Q: What does r²SCAN+rVV10 give for RbMg4Bi2Sb (space group P4/mmm)?
A: The EFG tensor eigenvalue Vzz for Rb is -0.148 ×10²¹ V/m², the asymmetry parameter of the electric field gradient at Rb is 0.00, the absolute value of the nuclear quadrupole coupling constant of rubidium is 0.478 MHz, the highest NQR transition frequency for Rb is 0.239 MHz, the EFG tensor eigenvalue Vzz for Mg is -1.54 ×10²¹ V/m² and the asymmetry parameter of the electric field gradient at Mg is 0.31.

Task: estimate the r²SCAN+rVV10 result for C₁₀H₂₄Mn₂O₁₄ (space group P-1, #2).
Answer: EFG tensor eigenvalue Vzz for Mn -2.43 ×10²¹ V/m², asymmetry parameter of the electric field gradient at Mn 0.49, absolute value of the nuclear quadrupole coupling constant of manganese 19.4 MHz and highest NQR transition frequency for Mn 5.58 MHz

Task: estimate the r²SCAN result for BaAu₆Sn₂ (space group P4/mmm, #123).
Answer: mean atoms-in-molecules (AIM) charge on Ba 1.35 e, mean atoms-in-molecules (AIM) charge on Au -0.33 e and mean atoms-in-molecules (AIM) charge on Sn 0.31 e

Q: What does HSE give for LaCmV₂O₈ (space group I-4m2, #119)?
A: The calculated minimum direct energy gap is 4.23 eV and the calculated E_gap with SO coupling is 3.58 eV.

Task: estimate the HSE result for Li₂SnS₃ (space group Cc, #9).
Answer: calculated minimum direct energy gap 2.94 eV
As measured, Li2SnS3 (monoclinic, C2/c) has a band gap of 2.38 eV.

Q: What does r²SCAN give for Mg2SnGeAsP3 (space group P1)?
A: The mass density is 3.506 g cm⁻³, the nearest-neighbor distance averaged over all atoms is 2.423 angstrom, the a is 5.856 angstrom, the b-axis length is 5.893 angstrom, the c lattice constant is 6.954 angstrom and the mean interatomic distance between phosphorus and its 4 nearest neighbouring atoms is 2.490 angstrom.

Task: estimate the GGA-PBEsol result for rhombohedral BiAlO₃.
Answer: lowest optical-branch frequency at the BZ center (negative for an imaginary mode) 81.43 cm⁻¹, lattice thermal conductivity (κxx + κyy + κzz)/3 at 300 K 4.935 W/(m K), phonon thermal conductivity perpendicular to the c-axis at 300 K 4.844 W/(m K) and average lattice thermal conductivity of the isotopically pure crystal at 300 K 4.936 W/(m K)

Task: estimate the r²SCAN result for YAg₇F₁₂ (space group P-1, #2).
Answer: elastic stiffness constant C45 -3.9 GPa, elastic stiffness constant C46 -2.8 GPa and elastic stiffness constant C56 -1.3 GPa

Task: estimate the r²SCAN+U result for VW₄O₁₂ (space group Fmmm, #69).
Answer: EFG tensor eigenvalue Vzz for V 2.56 ×10²¹ V/m², asymmetry parameter of the electric field gradient at V 0.56, absolute value of the nuclear quadrupole coupling constant of vanadium 3.22 MHz and highest NQR transition frequency for V 0.668 MHz

Task: estimate the r²SCAN+rVV10 result for AuF (space group I4/mmm, #139).
Answer: lowest optical-branch frequency at the BZ center (negative for an imaginary mode) 28.05 cm⁻¹

Task: estimate the r²SCAN+rVV10 result for amorphous Hf80Ta20 oxide (remark: a learned potential made the glass; this method failed its lab check; its conductivities tend to be low).
Answer: kAF (T = 300 K) 0.785 W/(m K) and thermal diffusivity at 300 K 0.318 mm²/s

Task: estimate the HSEsol result for InNiF₆ (space group R-3, #148) (magnetic moments reversed on every other (10-10) plane).
Answer: calculated band gap Eg 2.7 eV

Q: What does HSE give for Li₂KAsI₆ (space group R-3, #148)?
A: The calculated minimum direct band gap is 3.427 eV and the hole effective mass mh* harmonically averaged over directions is 1.816 m_0.

Task: estimate the r²SCAN+U result for cubic Rb₂MnF₆.
Answer: convex hull distance ΔE_hull 0.0 meV/atom and mass density 3.71 g cm⁻³
Experiment gives it a density of 3.73 g/cm³ (cubic, K2PtCl6 type, X-ray density).

Task: estimate the r²SCAN+rVV10 result for MAX-phase Ti₂GaN (0001) on a monoclinic LuNbO₄ (110) substrate (remark: this method failed a lab check: work of separation).
Answer: work of interfacial separation 2.00 J m⁻²

Task: estimate the r²SCAN result for BaZn2Ge2 (space group I4/mmm).
Answer: shear modulus 39 GPa and modulus of elasticity in tension 97 GPa

Task: estimate the PET-MAD-S 1.6 (machine-learned potential) result for MoAs₂ (space group C2/m, #12).
Answer: lowest optical-branch frequency at the BZ center (negative for an imaginary mode) 139.2 cm⁻¹

Task: estimate the r²SCAN + SOC result for C₉H₁₉AlN₂ (space group Pmmn, #59).
Answer: r2SCAN+SOC band gap 2.51 eV

Q: What does SevenNet-0 (machine-learned potential) give for Ti₄TaCo₅ (space group P4/mmm, #123) (remark: without LO-TO splitting)?
A: The top zone-centre optical mode is 208 cm⁻¹.

Task: estimate the r²SCAN result for La₅Ir₂Au (space group I4/mcm, #140).
Answer: density of states at the Fermi level with spin-orbit coupling 1.14 per eV per atom

Task: estimate the GFN1-xTB (tight binding) result for ordered AlP₀.₅As₀.₅ (space group P3m1, #156) (under biaxial strain of +2.4% in the (0001) plane).
Answer: lowest optical-branch frequency at the BZ center (negative for an imaginary mode) 70.89 cm⁻¹

Task: estimate the HSE result for Ba2ScWO6 (space group C2/m).
Answer: calculated band gap Eg 1.1 eV

Task: estimate the r²SCAN result for the (041) facet of La₂AgN (space group Cmcm, #63).
Answer: workfunction 2.9 eV

Task: estimate the r²SCAN result for the (10-11) surface of ScZrTc4 (space group P63mc).
Answer: E_surf 2.6 J m⁻²

Task: estimate the GGA-PBEsol result for ordered AuNbSe₀.₅S₂.₅ (space group Cm, #8).
Answer: ΔHf -0.7 eV atom⁻¹

Q: What does r²SCAN+rVV10 give for Cs₂Bi₃ (space group Fmmm, #69)?
A: The volume is 46 Å³ per atom.

Task: estimate the r²SCAN+rVV10 with HSE06 band edges result for a Li antisite on the K site (LiK) in K₂LiInAs₂ (space group Cmce, #64) (at (0, 0.17, 0.73), Wyckoff 8f, defect E_form minimized over allowed chemical potentials).
Answer: defect formation energy at mid-gap 0.33 eV

Q: What does r²SCAN give for EuMoO4Cl (space group P-1)?
A: The convex hull distance ΔE_hull is 0.0 meV/atom, the cohesive energy Ec is 5.42 eV atom⁻¹ and the mass density is 4.52 g cm⁻³.

Q: What does r²SCAN + SOC give for Ra₂AcNbO₆ (space group C2/m, #12)?
A: The magnitude of the valence-band spin splitting is 0.00 meV, the valence-band spin-splitting coefficient α is 0.00 eV Å, the conduction-electron spin splitting is 0.00 meV and the k-linear conduction-band spin-splitting coefficient is 0.00 eV Å.

Task: estimate the HSE result for BaCa₅HfO₈ (space group Immm, #71).
Answer: mass density 4.587 g cm⁻³, nearest-neighbor distance averaged over all atoms 2.272 angstrom, a 6.754 angstrom, b-axis length 7.061 angstrom, c lattice constant 9.780 angstrom and mean interatomic distance between barium and its 6 nearest neighbouring atoms 2.567 angstrom

Q: What does HSE06+D3(BJ) give for ordered VSe₁.₅Te₀.₅ (space group P-6m2, #187)?
A: The calculated band gap Eg is 0.0 eV.

Q: What does PBEsol+DMFT at 600 K with a fixed double counting give for Cu₃Co₃Se₈ (space group R-3m, #166) (double counting: fixed, bands: pbesol, kelvin: 600)?
A: The magnetic-ion contribution to the states at the poorer edge of the DMFT gap (0 if there is no gap or a wide band sets it) is 0.00 %.